Computed values

crystal  symmetry  functional  remark  result
Ni2VGa  Fm-3m  r2SCAN  -  net magnetic moment 0.00 μB/formula unit
WFe2Ni  I-4m2  PBEsol  -  net moment per formula unit 2.62 μB
PdPtBe2  I4/mmm  r2SCAN  -  total magnetic moment 0.00 μB/formula unit
MnHg2S3  I-4m2  optB86b-vdW  -  total spin moment per formula unit 0.00 μB
Nb3Sb2Te5  I-43m  r2SCAN+rVV10  -  total spin moment 0.00 μB/formula unit
Co2MnSi  Cmcm  r2SCAN  -  magnetic moment 5.0 μB per formula unit
BaTiSe3 (barium titanium selenide)  P6_3mc  r2SCAN+rVV10  -  total magnetic moment 0.00 μB/formula unit
V5Sb4  I4/m  r2SCAN  -  net magnetic moment per f.u. 5.75 Bohr magnetons
Mo4GeSn3  P-43m  r2SCAN  another spin order may be lower  net moment per formula unit 8.11 μB
CuP2MoSe6  C2  optPBE-vdW  another spin order may be lower  magnetic moment 2.99 μB per formula unit
DyCd5  Cmmm  r2SCAN  4f moments left out  M_tot 0.00 μB per formula unit
TmRhGa  Pnma  r2SCAN  4f moments left out  magnetic moment per formula unit 0.00 μB